When SrAlF6 [Fm-3m] is calculated with SevenNet-l3i5 (machine-learned potential), the lowest optical phonon at the zone centre (negative if imaginary) is -55.61 cm⁻¹. When Ba3In2MoO9 [P-3m1] is calculated with r²SCAN, the highest polar longitudinal frequency is 754 cm-1. We ran HSE on Cu2ZnO3(100) [Pmmn] (film thickness 5.9 Å) (remark: doubtful: it includes the strain energy of another functional's geometry) and found that its surface energy is 0.85 J/m2. When recoil-free γ-ray resonance absorption by osmium-189 in FePaOsO6 [C2/c] is calculated with r²SCAN, the isomer shift against a source of ¹⁸⁹Ir (Os) is 0.23 mm/s. When Cu5MoO4 [P4/mmm] is calculated with r²SCAN, the density is 6.25 g/cm³, the energy above competing phases is 299 meV/atom, the cohesive energy is 4.34 eV/atom and the states at Fermi level is 0.35 per eV per atom. We ran r²SCAN on Pd2Sn3 [P63/mmc] and found that its calculated band gap with spin-orbit coupling is 0.00 eV. When a neutral Fe vacancy in MnFe2Ge3 [Cmmm] (Fe-rich) is calculated with r²SCAN, the unrelaxed formation energy is 1.13 eV and the change of net moment is 1.6 μB. We ran GGA-PBEsol on Ti2PdNiSi4 [Pm] (fixed Hf2PdNiSi4 cell) and found that its reflectance at 589 nm is 54.03 %, its refractive index at 589 nm is 3.564, its extinction coefficient at 589 nm is 3.191, its refractive index at 193 nm is 1.313 and its extinction coefficient at 193 nm is 2.542. When Cu3TiO4 [Pnnm] is calculated with r²SCAN+U, the energy above hull is 20 meV/atom and the density is 5.36 g/cm³. We ran r²SCAN+rVV10 with HSE06 band edges on 4H SiC(11-20) on KF(100) (Fm-3m) and found that its valence offset (film less substrate) is 5.76 eV and its conduction offset (film less substrate) is 0.51 eV. When the complex formed by a Ga vacancy and Cd substituting for Ga in cubic GaP is calculated with HSE (remark: Cd_Ga–v_Ga can rearrange into a lower defect), the net spin moment (charge -2) is 0 μB, the net spin moment (charge -3) is 1 μB and the net spin moment (charge -4) is 0 μB. When CsGa(SeO3)2 [C2/m] is calculated with r²SCAN, the electrons per atom (filled shells, Se 4p) is 2.1, the band centre from the valence band top (filled shells, Se 4p) is -4.50 eV, the electrons per atom (filled shells, O 2p) is 4.9 and the band centre from the valence band top (filled shells, O 2p) is -2.31 eV. We ran r²SCAN on PtSnSi [R-3m] and found that its resistivity times mean free path along worst axis is 17.9 ×10⁻¹⁶ Ω m². When Y2CuAuGe2 [P3m1] is calculated with r²SCAN, the interband ε2 (0.5 eV) is 12, the interband ε2 (0.75 eV) is 12, the interband ε2 (1 eV) is 11, the interband ε2 (1.25 eV) is 13, the interband ε2 (1.5 eV) is 21 and the interband ε2 (2 eV) is 41. When Nb3O7F [Cmmm] is calculated with r²SCAN, the field gradient Vzz (F) is 10.0 ×10²¹ V/m² and the field gradient's asymmetry (F) is 0.11. When C11H14N2O4 [P21] is calculated with r²SCAN+rVV10, the bulk modulus is 14 GPa. We ran r²SCAN on LaNi2Al5 [Immm] and found that its interband ε2 (0.5 eV) is 35, its interband ε2 (0.75 eV) is 33, its interband ε2 (1 eV) is 24, its interband ε2 (1.25 eV) is 20, its interband ε2 (1.5 eV) is 20 and its interband ε2 (2 eV) is 24. When Bi3MnSe6 [R3] is calculated with r²SCAN+rVV10, the mean Bader basin volume (Bi) is 24.6 Å³, the mean Bader basin volume (Mn) is 11.6 Å³ and the mean Bader basin volume (Se) is 32.3 Å³. We ran r²SCAN+rVV10 on Ba3CaU2S9 [P-3m1] and found that its electron mass (in the ab plane) is 2.8 m_e. When SrBi3CuS6 [Pmc21] is calculated with r²SCAN, the bulk over shear modulus is 1.86, the longitudinal sound speed is 3.39 km/s, the transverse sound speed is 1.89 km/s, the mean sound speed is 2.11 km/s, the Debye temperature is 218 K and the minimum lattice thermal conductivity is 0.48 W/(m K). We ran r²SCAN+rVV10 on C24H16CoN10Se2 [P-1] and found that its electrons per atom (filled shells, Co 3d) is 7.2, its band centre from the valence band top (filled shells, Co 3d) is -2.05 eV, its electrons per atom (filled shells, C 2p) is 2.6, its band centre from the valence band top (filled shells, C 2p) is -5.81 eV, its electrons per atom (filled shells, N 2p) is 3.1 and its band centre from the valence band top (filled shells, N 2p) is -5.33 eV. When Ca2ScRh4As3 [P-4m2] is calculated with r²SCAN, the unscreened plasma energy of free electrons is 2.70 eV, the least unscreened plasma energy over polarisations is 2.57 eV, the lowest plasmon is 15.04 eV, the sunlight absorbed by an opaque piece is 50 %, the daylight through a 10 nm film is 32 % and the width of hyperbolic range is 0.00 eV. When Mn2Co2Ir2GaSi [P-4m2] is calculated with r²SCAN, the site moments (Co) is 1.35 μB, the site moments (Ir) is 0.13 μB, the site moments (Ga) is -0.05 μB and the site moments (Si) is -0.04 μB. When SrZnOTe [P63mc] ((10-10) in-plane biaxial strain of -0.75%) is calculated with r²SCANh, the calculated band gap is 3.06 eV. When BaTa2F11 [Ibam] is calculated with r²SCAN, the sizes of spin moments (with spin-orbit coupling, Ta) is 0.19 μB and the net spin moment (with spin-orbit coupling) is 0.95 μB per formula unit. When YCd2SbO6 [R3] (+1.5% shear strain between [0001] and [11-20]) is calculated with r²SCAN, the lowest optical phonon at the zone centre (negative if imaginary) is 89.32 cm⁻¹. We ran r²SCAN+rVV10 on the (001) surface of Rb2CuBr3 [Pnma] (ending in Rb over Br) and found that its filled surface states above valence top is 0.26 eV and its tensile surface stress averaged over directions is -0.1 N/m. When ML TiS3 contacted by Pd(100) is calculated with r²SCAN+rVV10, the unrelaxed work of separation is 1.55 J/m², the spacing is 2.12 Å, the work function of the contact is 5.16 eV and the change of vacuum level on adding the sheet is -0.133 eV. We ran HISS on Sr2MgZnBi4(100) [I-4m2] (film thickness 4.5 Å) and found that its surface electron affinity is 3.45 eV. We ran r²SCAN with HSE06 band edges on a Bi vacancy in Bi2MgO4 [C2/m] and found that its zero phonon line (electron capture at charge -2) is 2.02 eV, its relaxation energy (electron capture at charge -2) is 1.13 eV, its mean phonon energy (electron capture at charge -2) is 40 meV, its lower bound on the Huang Rhys factor (electron capture at charge -2) is 28.4, its classical barrier to nonradiative capture (electron capture at charge -2) is 0.18 eV and its emission peak if radiative (electron capture at charge -2) is 0.89 eV. We ran GFN1-xTB (tight binding) on B2NP [P3m1] ((11-20) in-plane biaxial strain of -1.5%) and found that its volume is 8.8 Å³/atom. We ran HSE on C24H24Cl6Cu2N4O8(010) [P-1] (top layer H (out of CH2), then H (out of CH), C (out of CH2), H (out of CH), Cl (out of HCl), CO (out of C3OH), a half layer of H, Cl (out of N2Cl) and C, from the bulk band edges) and found that its surface electron affinity is 3.29 eV.